tetragonal Sb1 Sc1 Te1 (P4/nmm) by DFT (PBEsol) → minimum eigenvalue of the electron-phonon resistivity tensor ρe-ph at 300 K 16.02 μΩ cm, electrical resistivity anisotropy ratio (max/min) 9.23, phonon-limited electrical resistivity at 77 K from the Ziman formula 3.88 μΩ cm, phonon-limited TCR at 300 K 0.36 % per K, electron mean free time in the Drude model at 300 K 12.6 fs, unscreened plasma energy ħω_p calculated with the PBEsol functional 4.12 eV
tetragonal Be2 Ir1 La1 Ru1 (I-4m2) by DFT (PBEsol) → minimum eigenvalue of the electron-phonon resistivity tensor ρe-ph at 300 K 53.71 μΩ cm, electrical resistivity anisotropy ratio (max/min) 1.32, phonon-limited electrical resistivity at 77 K from the Ziman formula 10.27 μΩ cm, phonon-limited TCR at 300 K 0.367 % per K, electron mean free time in the Drude model at 300 K 11.0 fs, unscreened plasma energy ħω_p calculated with the PBEsol functional 2.76 eV
ScH (P-3m1) by DFT (PBEsol) → minimum eigenvalue of the electron-phonon resistivity tensor ρe-ph at 300 K 22.02 μΩ cm, electrical resistivity anisotropy ratio (max/min) 3.87, phonon-limited electrical resistivity at 77 K from the Ziman formula 4.19 μΩ cm, phonon-limited TCR at 300 K 0.39 % per K, electron mean free time in the Drude model at 300 K 16.7 fs, unscreened plasma energy ħω_p calculated with the PBEsol functional 3.17 eV
tetragonal Al4 Ir3 Rh1 (P4/mmm) by DFT (PBEsol) → minimum eigenvalue of the electron-phonon resistivity tensor ρe-ph at 300 K 4.16 μΩ cm, electrical resistivity anisotropy ratio (max/min) 1.12, electrical resistivity of a square nanowire 8 nm wide at 300 K 33.8 μΩ cm
tetragonal Ag2 Li1 (I4/mmm) by DFT (PBEsol) → minimum eigenvalue of the electron-phonon resistivity tensor ρe-ph at 300 K 3.31 μΩ cm, electrical resistivity anisotropy ratio (max/min) 1.95, phonon-limited electrical resistivity at 77 K from the Ziman formula 0.67 μΩ cm, phonon-limited TCR at 300 K 0.37 % per K, electron mean free time in the Drude model at 300 K 19.7 fs, unscreened plasma energy ħω_p calculated with the PBEsol functional 7.93 eV
tetragonal Cu2 Li1 (I4/mmm) by DFT (r2SCAN) → minimum eigenvalue of the electron-phonon resistivity tensor ρe-ph at 300 K 3.30 μΩ cm, electrical resistivity anisotropy ratio (max/min) 2.55, r2SCAN electron-phonon resistivity at 77 K in the Ziman approximation 0.56 μΩ cm, r2SCAN phonon-limited TCR at 300 K 0.39 % per K, τ_Drude (300 K, r2SCAN) 20.1 fs, intraband plasma energy at the r2SCAN level 7.67 eV
trigonal Al2 Ge2 La1 (P-3m1) by DFT (PBEsol) → minimum eigenvalue of the electron-phonon resistivity tensor ρe-ph at 300 K 15.90 μΩ cm, electrical resistivity anisotropy ratio (max/min) 5.27, phonon-limited electrical resistivity at 77 K from the Ziman formula 3.60 μΩ cm, phonon-limited TCR at 300 K 0.36 % per K, electron mean free time in the Drude model at 300 K 11.6 fs, unscreened plasma energy ħω_p calculated with the PBEsol functional 4.40 eV
tetragonal Ag1 Na1 Sb1 (P4/nmm) by DFT (PBEsol) → minimum eigenvalue of the electron-phonon resistivity tensor ρe-ph at 300 K 18.73 μΩ cm, electrical resistivity anisotropy ratio (max/min) 2.84, phonon-limited electrical resistivity at 77 K from the Ziman formula 5.12 μΩ cm, phonon-limited TCR at 300 K 0.34 % per K, electron mean free time in the Drude model at 300 K 12.0 fs, unscreened plasma energy ħω_p calculated with the PBEsol functional 4.14 eV